Calculated properties

Q: What does DFT (LDA) give for CuV₃N in Pm3̄m, no. 221?
A: The unit cell volume (Z = 1) is 55.72 Å³.

Task: estimate the WC result for chalcopyrite SnCdSb₂.
Answer: unit cell volume (Z = 4) 543.2 Å³ and volume per atom 33.95 Å³

Q: What does hybrid DFT (HSE06) give for rocksalt yttrium mononitride in Fm3̄m, no. 225?
A: The unit cell volume is 116.4 Å³, the number of atoms in the cell is 8 and the volume per atom is 14.55 Å³.

Q: What does DFT (PBEsol) give for Cd₅SnS₂Se₄ in C2/m, no. 12?
A: The unit cell volume is 530.5 Å³ and the number of atoms in the cell is 24.

Task: estimate the rev-vdW-DF2 result for PtSn₂NbS₈ in P2/m, no. 10.
Answer: unit cell volume (12 atoms) 255.1 Å³

Q: What does r²SCAN+rVV10 give for RuCa₂H₆ in Fm3̄m, no. 225?
A: The unit cell volume (Z = 4) is 366.1 Å³.

Task: estimate the PET-OMat-S (machine-learned potential) result for L21 AlFe₂Ta.
Answer: unit cell volume 205.6 Å³ and number of atoms in the cell 16

Q: What does DFT (PBEsol) give for elemental silicon (Si) in C2/m, no. 12?
A: The unit cell volume (16 atoms) is 333.4 Å³.

Q: What does DFT (PBEsol) give for NaCl-type thorium nitride?
A: The unit cell volume is 134.5 Å³, the number of formula units Z is 4 and the volume per atom is 16.82 Å³.

Task: estimate the DFT (PBE) result for Al₃AgNi in P3m1, no. 156.
Answer: unit cell volume 238.5 Å³ and number of formula units Z 3

Task: estimate the DFT (PBEsol) result for Au₄Cs₄I₇Br₅ in Cmm2, no. 35.
Answer: unit cell volume (40 atoms) 1486 Å³

Q: What does HSE06+D3 give for Al₄GeSiTe₂ in I4̄2m, no. 121?
A: The unit cell volume is 408.2 Å³ and the number of atoms in the cell is 16.

Task: estimate the DFT (PBE) result for HfZrSe4 in P-4m2.
Answer: unit cell volume 144.5 Å³ and number of formula units Z 1

Task: estimate the DFT (PBE) result for Hg₅S₂SeTe₂ in I4mm, no. 107.
Answer: unit cell volume 509.0 Å³ and number of atoms in the cell 20

Task: estimate the PET-MAD-S 1.6 (machine-learned potential) result for HfTaC₂ in P4/mmm, no. 123.
Answer: unit cell volume 46.79 Å³ and number of formula units Z 1

Q: What does DFT (LDA) give for Rh₃ScGe₂ in Imma, no. 74?
A: The unit cell volume is 375.8 Å³ and the number of formula units Z is 4.